1. TiMn2O4 spinel [Fd-3m]: r²SCAN+U net moment 0.00 μB per atom [experimental value: saturation moment per atom 0.071 μB (β)]
2. rhombohedral WSnZnBaO6 [R3m]: DFT (r2SCAN) net moment 0.00 μB per atom